DFT results

With r2SCAN, we obtain for Rb2Pd3US6 (Fmmm) a cell volume V of 2440 Å³ and a number of atoms in the cell of 96.

Calculations on Cs3BiTe3 (R3m) with MACE-MPA-0+D3(BJ) (machine-learned potential) yield a cell volume V (hexagonal axes, Z = 3) of 1012 Å³ and a volume per atom of 48.21 Å³.

With SevenNet-l3i5 (machine-learned potential), we obtain for BaZrPb2Se7 (Imma) a cell volume V (44 atoms) of 1408 Å³.

Calculations on TiNiZn2 (P4/mmm) with PBEsol yield a cell volume V of 52.74 Å³ and a number of atoms in the cell of 4.